Calculated properties

rVV10 predicts that Zr3TiSe2Te6 (space group P2/m) has a unit cell volume of 352.7 Å³ and a number of formula units Z of 1.
GFN1-xTB (tight binding) predicts that SnPbGe3Si3 (space group Pm) has a unit cell volume (Z = 1) of 210.6 Å³.
DFT (PBEsol) gives KNaSr<sub>2</sub>Br<sub>6</sub> (space group R3) a unit cell volume (hexagonal axes) of 1065 Å³ and a number of formula units Z of 3.
DFT (PBE) predicts that Zr<sub>3</sub>WGe<sub>3</sub>Si<sub>5</sub> (space group P2) has a unit cell volume of 197.1 Å³ and a number of formula units Z of 1.